Simulation summary

Crystal & Symmetry & Theory & Unit cell volume [Å³] & Number of formula units Z & Volume per atom [Å³] \\
\hline
Ag$_2$CdSc$_3$Sn$_3$ & Amm2 & GGA-PBE & 404.4 & 2 & 22.47 \\